Computed values

compound, symmetry, system, method, smallest HSE06 direct gap between the top two valence bands near the band edge [eV], average effective mass of the heavier carrier (HSE06) [mₑ]
Tl₂SrTe₂, #166, carriers: both, HSE06, 0.92, 0.34